compound  space group  case  functional  result
monolayer WS2 on Au(111)  -  -  r2SCAN+rVV10  work of separation without relaxation 0.584 J/m2; interfacial spacing 2.91 angstrom; contact work function 5.28 eV; vacuum level change (sheet-covered minus bare surface) -0.636 eV
Sr₂BiTe  Cmcm  -  r2SCAN+rVV10  mean Bader charge on strontium atoms 1.41 e; mean Bader charge on bismuth atoms -1.32 e; mean Bader charge on tellurium atoms -1.50 e
Zr4C3Sb  P63/mmc  -  DFT (r2SCAN)  E_f -0.96 eV per atom
C₆H₄F₈N₂O₆  P1̄  biaxially strained by -0.8% in the (100) plane  rVV10  total energy per atom referenced to zero strain 0.160 meV per atom; half-trace of the in-plane stress tensor (compression negative) -0.335 GPa